At the r2SCAN meta-GGA level, Ca2MoNi3P4 (space group P-4m2) shows a reflectance (450 nm) of 45 %, a reflectance (550 nm) of 48 %, a reflectance (633 nm) of 54 % and a reflectance (650 nm) of 54 %.

At the r2SCAN meta-GGA level, monoclinic Pt3 Rh4 Ru2 (space group C2/m) shows a reflectance (450 nm) of 76 %, a reflectance (550 nm) of 79 %, a reflectance (633 nm) of 80 % and a reflectance (650 nm) of 80 %.

At the r2SCAN meta-GGA level, NaLiBaSn (space group F-43m) shows a reflectance (450 nm) of 43 %, a reflectance (550 nm) of 39 %, a reflectance (633 nm) of 39 % and a reflectance (650 nm) of 39 %.

According to r2SCAN+rVV10, rhombohedral As1 Bi3 Ga4 (space group R3m) has a reflectance (450 nm) of 39 %, a reflectance (550 nm) of 41 %, a reflectance (633 nm) of 42 % and a reflectance (650 nm) of 43 %.

According to r2SCAN meta-GGA, tetragonal Al2 Ni1 Ti1 (space group P4/mmm) has a reflectance (450 nm) of 47 %, a reflectance (550 nm) of 50 %, a reflectance (633 nm) of 55 % and a reflectance (650 nm) of 55 %.

According to r2SCAN meta-GGA, orthorhombic Ca1 Cu1 P2 (space group Fmm2) has a reflectance (450 nm) of 33 %, a reflectance (550 nm) of 36 %, a reflectance (633 nm) of 39 % and a reflectance (650 nm) of 39 %.

According to r2SCAN meta-GGA, hexagonal Ag1 Sn1 Yb1 (space group P-6m2) has a reflectance (450 nm) of 58 %, a reflectance (550 nm) of 58 %, a reflectance (633 nm) of 55 % and a reflectance (650 nm) of 56 %.

At the r2SCAN+rVV10 level, hexagonal Bi1 In1 Tl1 (space group P-6m2) shows a reflectance (450 nm) of 75 %, a reflectance (550 nm) of 64 %, a reflectance (633 nm) of 64 % and a reflectance (650 nm) of 65 %.